According to r2SCAN+rVV10, NiAs-type VTe in P63/mmc has an energy above competing phases of -76 meV/atom. At the r²SCAN level, BaCl<sub>2</sub>F<sub>7</sub> in P1, No. 1 shows an energy above competing phases of 12 meV/atom. At the r²SCAN level, ZrGeSi in Cmcm, No. 63 shows an energy above competing phases of 23 meV/atom, a cohesive energy of 5.37 eV/atom and a states at Fermi level of 0.21 per eV per atom. At the r²SCAN level, In<sub>3</sub>AgCu<sub>2</sub>Mg<sub>8</sub> in P4/mmm, No. 123 shows an energy above competing phases of 42 meV/atom and a states at Fermi level of 0.34 per eV per atom. At the r²SCAN level, TiAlScO<sub>5</sub> in P2<sub>1</sub>/c, No. 14 shows an energy above competing phases of 55 meV/atom and a cohesive energy of 6.75 eV/atom. At the r2SCAN+rVV10 level, IrZrPtS<sub>5</sub> in P2/m, No. 10 shows an energy above competing phases of 56 meV/atom, a cohesive energy of 5.33 eV/atom and a states at Fermi level of 0.08 per eV per atom.